First-principles data

AcPt (space group Pnma) was studied in r2SCAN meta-GGA, where its calculated density equals 12.59 g/cm^3, its formation energy with respect to competing phases equals 38 meV/atom, its E_coh equals 5.84 eV per atom and its DOS(EF) equals 0.51 per eV per atom. Within r2SCAN meta-GGA, Sc2OsIr (space group Fm-3m) is found to have a calculated density of 11.92 g/cm^3, a formation energy with respect to competing phases of 15 meV/atom, an E_coh of 6.60 eV per atom and a DOS(EF) of 0.47 per eV per atom. Within r2SCAN meta-GGA, CsFeGeO4 (space group Cc) is found to have a calculated density of 4.24 g/cm^3, a formation energy with respect to competing phases of 6 meV/atom and an E_coh of 4.79 eV per atom. Within r²SCAN+rVV10, CuBeS2 (space group I-42d) is found to have a calculated density of 3.61 g/cm^3, a formation energy with respect to competing phases of 85 meV/atom, an E_coh of 4.22 eV per atom and a DOS(EF) of 0.63 per eV per atom. Within r2SCAN meta-GGA, LiBiTe2 (space group Fdd2) is found to have a calculated density of 6.35 g/cm^3, a formation energy with respect to competing phases of 48 meV/atom and an E_coh of 2.67 eV per atom. Rb2AgMoF6 (space group Fm-3m) was studied in DFT (PBE), where its calculated density equals 4.42 g/cm^3, its formation energy with respect to competing phases equals 171 meV/atom and its E_coh equals 3.98 eV per atom. Sr2MgP2 (space group Cmc2_1) was studied in LAK, where its calculated density equals 3.19 g/cm^3. Within r²SCAN+rVV10, RhAsO4 (space group I4_1md) is found to have a calculated density of 6.75 g/cm^3, a formation energy with respect to competing phases of -15 meV/atom and an E_coh of 4.56 eV per atom. Within DFT (PBE), CeV2B6 (space group Immm) (no spin) is found to have a calculated density of 5.81 g/cm^3, an E_coh of 6.56 eV per atom and a DOS(EF) of 0.76 per eV per atom. Nb2TcH (space group I4/mcm) was studied in r2SCAN meta-GGA, where its calculated density equals 8.64 g/cm^3, its E_coh equals 5.44 eV per atom and its DOS(EF) equals 0.657 per eV per atom. Within r2SCAN meta-GGA, Tl3Mg2F7 (space group Cmmm) is found to have a calculated density of 7.16 g/cm^3, a formation energy with respect to competing phases of 8 meV/atom and an E_coh of 4.19 eV per atom. SrTh4Co3Ni (space group Pmmn) was studied in r²SCAN+rVV10, where its calculated density equals 9.81 g/cm^3, its E_coh equals 5.41 eV per atom and its DOS(EF) equals 0.66 per eV per atom. Within r²SCAN+rVV10, La4Ge3 (space group I-43d) is found to have a calculated density of 6.30 g/cm^3, a formation energy with respect to competing phases of -48 meV/atom, an E_coh of 5.14 eV per atom and a DOS(EF) of 0.03 per eV per atom. RbAlTe2O8 (space group P-1) was studied in r2SCAN meta-GGA, where its calculated density equals 4.64 g/cm^3 and its E_coh equals 4.18 eV per atom. Within r2SCAN meta-GGA, beta-palladium monohydride is found to have a calculated density of 10.34 g/cm^3, a formation energy with respect to competing phases of 30 meV/atom, an E_coh of 3.28 eV per atom and a DOS(EF) of 0.22 per eV per atom. In experiments on PdH (Fm-3m), the cohesive energy is 3.29 eV per atom. Within r2SCAN meta-GGA, K2Cu2NiO4 (space group C2/m) is found to have a calculated density of 3.90 g/cm^3, a formation energy with respect to competing phases of 23 meV/atom and an E_coh of 3.95 eV per atom.